Calculated properties

According to PET-MAD-S 1.6 (machine-learned potential), Sr$_{2}$BiI (space group R$\bar{3}$m, No. 166) has a cell volume V (hexagonal axes) of 494.9 Å³ and a number of atoms in the cell of 12.
According to SCAN, Mo2W3N5 (space group P-6m2) has a cell volume V of 101.3 Å³ and a number of formula units Z of 1.